Mg3N2 [P63/mmc], -0.75% equibiaxial strain in (0001) by SG4 => theoretical band gap E_g 1.27 eV [expt.: unstrained Mg3N2 (anti-bixbyite, Ia-3): band gap = 2.8 eV]
Al2CdTe2Se2 [P1] by HSE06 => theoretical band gap E_g 2.61 eV